{"compound": "SrCaMgAs2", "space_group": "Cmc21", "method": "r²SCAN and r²SCAN+rVV10", "index of refraction for a-polarized light": 2.786, "n (E ∥ b)": 2.771, "n (E ∥ c)": 2.782}
{"compound": "ZnLi3Fe8Ge4", "space_group": "I4/mmm, No. 139", "method": "DFT-LDA", "electronic density of states near the Fermi level (within about 0.4 eV) [states/eV per atom]": 0.932, "spin polarisation of the electronic states near the Fermi level [%]": -52.09, "largest atomic spin magnetic moment [Bohr magnetons]": 1.810}
{"compound": "Cu6Pd12Sb", "space_group": "R-3, No. 148", "method": "r2SCAN meta-GGA", "Fermi-level density of states [per eV per atom]": 0.59}
{"compound": "Co2GeF8", "space_group": "P-1, No. 2", "method": "r²SCAN+U and HSE06", "ε_∞": 2.30, "ionic part of the relative permittivity": 3.99, "refr. index": 1.52, "birefringence": 0.019, "below-gap reflectance": 0.042, "clamped-ion polarisability [Å³ per formula unit]": 9.16}
{"compound": "C26H22O10", "space_group": "P-1, No. 2", "method": "r²SCAN+rVV10", "electron density-of-states effective mass [mₑ]": 6.5, "effective density of states in the conduction band at 300 K [per cm³]": 4.2e+20, "spacing of the two lowest CBs [eV]": 0.57, "m_h* [mₑ]": 7.6, "m_dh* [mₑ]": 6.8, "valence-band effective DOS at 300 K [per cm³]": 4.5e+20}
{"compound": "AuRhNiSc", "space_group": "Pmmm, No. 47", "method": "r2SCAN meta-GGA", "partial DOS of Sc 3d states at E_F per eV and Sc atom": 0.28, "partial DOS of Ni 3d states at E_F per eV and Ni atom": 1.29, "partial DOS of Rh 4d states at E_F per eV and Rh atom": 0.79, "partial DOS of Au 5d states at E_F per eV and Au atom": 0.21}
{"compound": "Sn2Sb2Te4S", "space_group": "P-3m1, No. 164", "method": "r²SCANh", "volume [Å³ per atom]": 31.4}
{"compound": "Zr2Se3", "space_group": "C2/m, No. 12", "method": "r2SCAN meta-GGA", "modulus of elasticity in shear [GPa]": 42, "Young's modulus E [GPa]": 106}